{"formula": "ordered Mg0.25Cd0.25Zn0.5S", "sg": "#82", "xc": "HSE06 hybrid DFT", "remark": "doubtful: it includes the strain energy of another functional's geometry", "energy of mixing from CdZnS2 and MgZnS2 in the I-42d structure [meV/atom]": 0.045}